Calculated properties

P4mm BaTiO₃ (100) covered by F4̄3m TiPtGe (110) | r²SCAN+rVV10 | work of separation: 1.82 J/m² | shortest distance across: 1.99 Å | interface dipole: 0.345 eV
Fm3̄m SrF₂ (111) covered by Fm3̄m DyH₂ (111), coincidence cell 2 | r²SCAN+rVV10 (remark: this method failed a lab check: work of separation) | work of separation: 0.466 J/m²
I-42d CdSiAs2(101) on I-42d CdGeAs2(101), fit 2 | r²SCAN+rVV10 | work of separation: 1.47 J/m² | shortest distance across: 2.36 Å | interface dipole: 0.02 eV
F4̄3m CdS (110) covered by R3̄ ZnTiO₃ (101̄4) | r²SCAN+rVV10 | work of separation: 0.65 J/m² | shortest distance across: 2.22 Å | interface dipole: 0.25 eV
P3̄m1 PtTe₂ (0001) covered by Fm3̄m Pt (111) | r²SCAN+rVV10 | work of separation: 1.89 J/m² | shortest distance across: 2.53 Å | contact potential: 1.30 eV
P6/mmm NdGa₂ (0001) covered by Pm3̄m ZrRu (110) | r²SCAN+rVV10 | work of separation: 3.21 J/m² | shortest distance across: 2.52 Å | contact potential: -0.128 eV
C2/m As₂Te₃ (001) covered by Pmn2₁ AgCu₂PS₄ (110), coincidence cell 3 | r²SCAN+rVV10 | work of separation: 0.361 J/m² | shortest distance across: 2.45 Å | interface dipole: 0.301 eV
P4/nmm Bi₂OS₂ (001) covered by Pnma SrHfO₃ (010) | r²SCAN+rVV10 | work of separation: 1.25 J/m² | shortest distance across: 2.73 Å | interface dipole: -0.406 eV
I4/mmm Ca₄Bi₂O (001) covered by P4₂/mnm SnO₂ (110), coincidence cell 2 | r²SCAN+rVV10 | work of separation: 1.31 J/m² | shortest distance across: 2.25 Å
Pmmn Cu3Ge(100) on Fm-3m Cu(111) | r²SCAN+rVV10 | work of separation: 2.99 J/m² | shortest distance across: 2.54 Å | contact potential: -0.0924 eV
P42/mnm GeO2(100) on P63/mmc WSe2(0001) | r²SCAN+rVV10 | work of separation: 0.32 J/m² | shortest distance across: 3.13 Å | interface dipole: 0.56 eV
F4̄3m TiCoSb (110) covered by Pca2₁ PtGeSe (010), coincidence cell 2 | r²SCAN+rVV10 | work of separation: 1.57 J/m² | shortest distance across: 2.29 Å | interface dipole: 1.16 eV
P2₁2₁2 Pd₇Se₄ (100) covered by Cmcm ZrSi₂ (010) | r²SCAN+rVV10 | work of separation: 3.31 J/m² | shortest distance across: 2.30 Å | contact potential: -0.92 eV
I4/mcm TlSe (110) covered by Pm3̄m CsCl (110) | r²SCAN+rVV10 | work of separation: 0.300 J/m² | shortest distance across: 3.10 Å | interface dipole: -0.863 eV
C2/c Bi₂Se₃O₁₀ (110) covered by P4/mmm TiAl (101) | r²SCAN+rVV10 (remark: this method failed a lab check: work of separation) | work of separation: 4.12 J/m²
Cmcm CaPtO₃ (110) covered by Pm3̄m Sr₃BiN (110) | r²SCAN+rVV10 | work of separation: 2.31 J/m² | shortest distance across: 2.26 Å | interface dipole: -3.91 eV